DFT results

r²SCAN predicts that ZrRhAl [Pnma, no. 62] has an electrons per atom (filled shells, Zr 4d) of 2.9, a band centre from the Fermi level (filled shells, Zr 4d) of -2.56 eV, an electrons per atom (filled shells, Rh 4d) of 8.4, a band centre from the Fermi level (filled shells, Rh 4d) of -3.23 eV, an electrons per atom (filled shells, Al 3p) of 2.2 and a band centre from the Fermi level (filled shells, Al 3p) of -3.17 eV.

r²SCAN predicts that MgHf4InN2 [P-6m2, no. 187] has an electrons per atom (filled shells, Hf 5d) of 2.8, a band centre from the Fermi level (filled shells, Hf 5d) of -2.73 eV, an electrons per atom (filled shells, In 5s) of 1.1, a band centre from the Fermi level (filled shells, In 5s) of -5.96 eV, an electrons per atom (filled shells, In 5p) of 2.2 and a band centre from the Fermi level (filled shells, In 5p) of -3.17 eV.

r²SCAN gives La2Cd3Sn3 [Pmmm] an electrons per atom (filled shells, Sn 5s) of 1.5, a band centre from the Fermi level (filled shells, Sn 5s) of -7.09 eV, an electrons per atom (filled shells, Sn 5p) of 2.8 and a band centre from the Fermi level (filled shells, Sn 5p) of -2.29 eV.

r²SCAN predicts that ScZrTi2N4 [P2/m, no. 10] has an electrons per atom (filled shells, N 2p) of 4.2 and a band centre from the Fermi level (filled shells, N 2p) of -5.07 eV.

r²SCAN predicts that ZrPd2Pt5 [Fmmm, no. 69] has an electrons per atom (filled shells, Zr 4d) of 2.8, a band centre from the Fermi level (filled shells, Zr 4d) of -3.52 eV, an electrons per atom (filled shells, Pd 4d) of 9.3, a band centre from the Fermi level (filled shells, Pd 4d) of -2.68 eV, an electrons per atom (filled shells, Pt 5d) of 9.0 and a band centre from the Fermi level (filled shells, Pt 5d) of -3.31 eV.

r²SCAN predicts that KMg2Cl5 [Cmcm, no. 63] has an electrons per atom (filled shells, K 3p) of 6.0, a band centre from the valence band top (filled shells, K 3p) of -11.32 eV, an electrons per atom (filled shells, Cl 3p) of 5.8 and a band centre from the valence band top (filled shells, Cl 3p) of -1.58 eV.

r²SCAN gives Ba2Pt3CuGa4 [P-4m2, no. 115] an electrons per atom (filled shells, Ba 5p) of 5.9, a band centre from the Fermi level (filled shells, Ba 5p) of -13.29 eV, an electrons per atom (filled shells, Pt 5d) of 9.1, a band centre from the Fermi level (filled shells, Pt 5d) of -3.32 eV, an electrons per atom (filled shells, Cu 3d) of 9.7 and a band centre from the Fermi level (filled shells, Cu 3d) of -3.10 eV.

r2SCAN+rVV10 gives Tl3CeBr2Cl6 [P2/m, no. 10] an electrons per atom (filled shells, Br 4p) of 5.3, a band centre from the valence band top (filled shells, Br 4p) of -1.71 eV, an electrons per atom (filled shells, Cl 3p) of 5.3 and a band centre from the valence band top (filled shells, Cl 3p) of -2.50 eV.

r²SCAN predicts that CuZn2 [Cmcm, no. 63] has an electrons per atom (filled shells, Cu 3d) of 9.8, a band centre from the Fermi level (filled shells, Cu 3d) of -3.39 eV, an electrons per atom (filled shells, Zn 3d) of 10 and a band centre from the Fermi level (filled shells, Zn 3d) of -7.86 eV.

r²SCAN predicts that CaAgScF6 [P42nm, no. 102] has an electrons per atom (filled shells, Ag 4d) of 10, a band centre from the valence band top (filled shells, Ag 4d) of -0.70 eV, an electrons per atom (filled shells, Sc 3d) of 1.0, a band centre from the valence band top (filled shells, Sc 3d) of -4.66 eV, an electrons per atom (filled shells, F 2p) of 5.7 and a band centre from the valence band top (filled shells, F 2p) of -3.98 eV.

r²SCAN gives Sc4GaTe2Se [P2/m, no. 10] an electrons per atom (filled shells, Te 5s) of 1.7, a band centre from the Fermi level (filled shells, Te 5s) of -12.39 eV, an electrons per atom (filled shells, Te 5p) of 4.7, a band centre from the Fermi level (filled shells, Te 5p) of -3.99 eV, an electrons per atom (filled shells, Se 4p) of 4.8 and a band centre from the Fermi level (filled shells, Se 4p) of -4.90 eV.

r²SCAN gives Yb2(C2O4)(HPO3)2·4H2O [P-1, no. 2] an electrons per atom (filled shells, C 2p) of 1.9, a band centre from the valence band top (filled shells, C 2p) of -6.31 eV, an electrons per atom (filled shells, P 3p) of 1.5, a band centre from the valence band top (filled shells, P 3p) of -5.14 eV, an electrons per atom (filled shells, O 2p) of 4.9 and a band centre from the valence band top (filled shells, O 2p) of -2.99 eV.

r2SCAN+U predicts that Rb5Ce2F12 [C2/m, no. 12] has an electrons per atom (filled shells, Rb 4p) of 6.0, a band centre from the Fermi level (filled shells, Rb 4p) of -10.44 eV, an electrons per atom (filled shells, Ce 5d) of 1.1, a band centre from the Fermi level (filled shells, Ce 5d) of -5.09 eV, an electrons per atom (filled shells, Ce 4f) of 0.8 and a band centre from the Fermi level (filled shells, Ce 4f) of -1.83 eV.

r²SCAN predicts that Hf5NiSb3 [P63/mcm, no. 193] has an electrons per atom (filled shells, Sb 5p) of 3.5 and a band centre from the Fermi level (filled shells, Sb 5p) of -4.07 eV.

r²SCAN predicts that MoGeAs [C2/m, no. 12] has an electrons per atom (filled shells, Mo 4d) of 5.4, a band centre from the Fermi level (filled shells, Mo 4d) of -2.33 eV, an electrons per atom (filled shells, Ge 4s) of 1.4, a band centre from the Fermi level (filled shells, Ge 4s) of -8.32 eV, an electrons per atom (filled shells, Ge 4p) of 2.6 and a band centre from the Fermi level (filled shells, Ge 4p) of -2.96 eV.

r²SCAN gives HfTi5Sn3 [P63/mcm] an electrons per atom (filled shells, Sn 5p) of 3.2 and a band centre from the Fermi level (filled shells, Sn 5p) of -3.17 eV.

r2SCAN+rVV10 predicts that BiSn2Cl7 [C2/c, no. 15] has an electrons per atom (filled shells, Bi 6s) of 2.0, a band centre from the valence band top (filled shells, Bi 6s) of -9.60 eV, an electrons per atom (filled shells, Bi 6p) of 1.8, an electrons per atom (filled shells, Sn 5s) of 1.9, a band centre from the valence band top (filled shells, Sn 5s) of -4.09 eV and an electrons per atom (filled shells, Sn 5p) of 1.4.

r²SCAN predicts that EuCuScSeS2 [Cmcm] has an electrons per atom (filled shells, Eu 5d) of 1.4, an electrons per atom (filled shells, Eu 4f) of 6.9, a band centre from the valence band top (filled shells, Eu 4f) of -0.14 eV, an electrons per atom (filled shells, Cu 3d) of 9.7, a band centre from the valence band top (filled shells, Cu 3d) of -3.25 eV and an electrons per atom (filled shells, Sc 3d) of 1.7.

r²SCAN gives Pd4GeSi3 [Pm] an electrons per atom (filled shells, Pd 4d) of 9.2, a band centre from the Fermi level (filled shells, Pd 4d) of -4.49 eV, an electrons per atom (filled shells, Ge 4s) of 1.5, a band centre from the Fermi level (filled shells, Ge 4s) of -9.12 eV, an electrons per atom (filled shells, Ge 4p) of 2.7 and a band centre from the Fermi level (filled shells, Ge 4p) of -4.23 eV.

r2SCAN+rVV10 predicts that C9H11BBrF4FeO2Sb [P-1] has an electrons per atom (filled shells, H 1s) of 0.7, a band centre from the valence band top (filled shells, H 1s) of -5.36 eV, an electrons per atom (filled shells, B 2p) of 0.8, a band centre from the valence band top (filled shells, B 2p) of -6.13 eV, an electrons per atom (filled shells, C 2p) of 2.8 and a band centre from the valence band top (filled shells, C 2p) of -4.30 eV.

r²SCAN gives Fe3GaC [R-3m, no. 166] an electrons per atom (filled shells, C 2p) of 3.6 and a band centre from the Fermi level (filled shells, C 2p) of -5.59 eV.

r²SCAN predicts that Y3ZrIn4 [P4/mmm] has an electrons per atom (filled shells, In 5p) of 2.2 and a band centre from the Fermi level (filled shells, In 5p) of -2.42 eV.

r²SCAN predicts that BaPdCuSn2 [I-4m2, no. 119] has an electrons per atom (filled shells, Sn 5s) of 1.6, a band centre from the Fermi level (filled shells, Sn 5s) of -7.33 eV, an electrons per atom (filled shells, Sn 5p) of 3.2 and a band centre from the Fermi level (filled shells, Sn 5p) of -2.42 eV.

r²SCAN predicts that YHf2Zn9 [R-3m, no. 166] has an electrons per atom (filled shells, Y 4d) of 2.9, a band centre from the Fermi level (filled shells, Y 4d) of -2.20 eV, an electrons per atom (filled shells, Hf 5d) of 3.6, a band centre from the Fermi level (filled shells, Hf 5d) of -1.77 eV, an electrons per atom (filled shells, Zn 3d) of 9.9 and a band centre from the Fermi level (filled shells, Zn 3d) of -7.56 eV.